PBEsol+DMFT run on tetragonal AuBi8Rh2Zn in I4/mmm finished: γ = 12.82 mJ/(mol K²)
PBEsol+DMFT run on hexagonal CSbV2 in P63/mmc, +3% biaxial strain in the (0001) plane finished: γ = 13.440 mJ/(mol K²)
PBEsol+DMFT run on Ti3V, (110) film, about 11 Å thick finished: γ = 17.672 mJ/(mol K²)
PBEsol+DMFT run on tetragonal Sb2ScTi2Zr in I4mm finished: γ = 15.504 mJ/(mol K²)
PBEsol+DMFT run on hexagonal RuSiZr in P-62m finished: γ = 3.444 mJ/(mol K²)
PBEsol+DMFT run on Fe6N in P-31m finished: γ = 105.35 mJ/(mol K²)
PBEsol+DMFT run on monoclinic Cu2S3Se3V2 in Pm finished: γ = 15.42 mJ/(mol K²)
PBEsol+DMFT run on hexagonal Co4NiPt in P6/mmm, (11-20) surface plane, 4.0 Å film finished: γ = 258.24 mJ/(mol K²)
PBEsol+DMFT run on tetragonal Al4Nb3 in I4/mmm finished: γ = 12.201 mJ/(mol K²)
PBEsol+DMFT run on tetragonal Hf2MnRh in P4/mmm, -1.6% uniaxial strain along [110] finished: γ = 2.632 mJ/(mol K²)
PBEsol+DMFT run on tetragonal PdTa in P4/mmm finished: γ = 3.528 mJ/(mol K²)
PBEsol+DMFT run on tetragonal Co4Rh in I4/m finished: γ = 53.20 mJ/(mol K²)